DFT results

* rhombohedral La4Ag2InAl (R-3m): r2SCAN electrons per atom (filled shells, In 5s) 1.2, band centre from the Fermi level (filled shells, In 5s) -5.30 eV, electrons per atom (filled shells, In 5p) 2.3, band centre from the Fermi level (filled shells, In 5p) -1.20 eV, electrons per atom (filled shells, Al 3p) 2.2, band centre from the Fermi level (filled shells, Al 3p) -1.14 eV
* tetragonal HfNbSn4 (I4/mcm): r2SCAN electrons per atom (filled shells, Hf 5d) 2.9, band centre from the Fermi level (filled shells, Hf 5d) -2.10 eV, electrons per atom (filled shells, Nb 4d) 4.5, band centre from the Fermi level (filled shells, Nb 4d) -1.69 eV, electrons per atom (filled shells, Sn 5s) 1.4, band centre from the Fermi level (filled shells, Sn 5s) -7.04 eV
* orthorhombic BaMg2Ag (Cmcm): r2SCAN electrons per atom (filled shells, Ba 5p) 6.0, band centre from the Fermi level (filled shells, Ba 5p) -14.14 eV, electrons per atom (filled shells, Ag 4d) 9.9, band centre from the Fermi level (filled shells, Ag 4d) -5.21 eV
* MgMn4Pd15 (P4/mmm): r2SCAN electrons per atom (filled shells, Mn 3d) 5.4, band centre from the Fermi level (filled shells, Mn 3d) -2.95 eV, electrons per atom (filled shells, Pd 4d) 9.4, band centre from the Fermi level (filled shells, Pd 4d) -2.66 eV
* tetragonal Li2AgSbSe4 (I-4): r²SCAN+rVV10 electrons per atom (filled shells, Ag 4d) 9.8, band centre from the valence band top (filled shells, Ag 4d) -2.89 eV, electrons per atom (filled shells, Sb 5s) 1.4, band centre from the valence band top (filled shells, Sb 5s) -10.29 eV, electrons per atom (filled shells, Sb 5p) 2.6, electrons per atom (filled shells, Se 4p) 4.8
* orthorhombic Bi2W2O9 (Pbcn): r2SCAN electrons per atom (filled shells, Bi 6s) 1.8, band centre from the valence band top (filled shells, Bi 6s) -7.85 eV, electrons per atom (filled shells, Bi 6p) 1.3, band centre from the valence band top (filled shells, Bi 6p) -3.27 eV, electrons per atom (filled shells, W 5d) 3.1, band centre from the valence band top (filled shells, W 5d) -4.45 eV
* tetragonal Ti6NiCu (I4/mmm): r2SCAN electrons per atom (filled shells, Ti 3d) 3.0, band centre from the Fermi level (filled shells, Ti 3d) -1.32 eV, electrons per atom (filled shells, Ni 3d) 8.8, band centre from the Fermi level (filled shells, Ni 3d) -2.43 eV, electrons per atom (filled shells, Cu 3d) 9.6, band centre from the Fermi level (filled shells, Cu 3d) -3.72 eV
* InCmCl6 (C2): r²SCAN+rVV10 electrons per atom (filled shells, Cl 3p) 5.4, band centre from the valence band top (filled shells, Cl 3p) -1.62 eV